Calculated properties

CoF2 (P42/mnm)
functional: RPBE
remark: not the ground state
cell volume (6 atoms): 75.74 Å³